1. AuH₄CoO₄ (space group P1̄, No. 2), ultrathin sheet, 1L: rVV10 (remark: doubtful: the cells may differ in a second way, such as a distortion that only some of them made, so their differences needn't come from the stated change) cleavage energy 0.13 J/m2
2. ordered ThSe₀.₅S₂.₅ (space group Pm, No. 6), ultrathin sheet, 1L: r²SCAN+D3(BJ) cleavage energy 0.28 J/m2
3. 1T-Sc₂CCl₂ (space group P3̄m1, No. 164), ultrathin sheet, 1L: r²SCAN+rVV10 cleavage energy 0.24 J/m2
4. tin(IV) oxide (space group P6₃mc, No. 186), ultrathin sheet, 1L: PET-MAD-S 1.6+D3(BJ) (machine-learned potential) cleavage energy 0.30 J/m2
5. ordered GaTe₀.₅Se₀.₅ (space group R3m, No. 160), ultrathin sheet, 1L: PBEsol+D3 cleavage energy 0.33 J/m2
6. NbSnSeS3 (space group Pm), sheet, 2 layers: LDA (remark: doubtful: it includes the strain energy of another functional's geometry) cleavage energy 0.30 J/m2
7. niobium(IV) selenide (space group P6₃/mmc, No. 194), ultrathin sheet, 3L: optB88-vdW cleavage energy 0.47 J/m2
8. BiSbSe₂Te (space group R3m, No. 160), ultrathin sheet, 3L: PBE+D3(BJ) cleavage energy 0.45 J/m2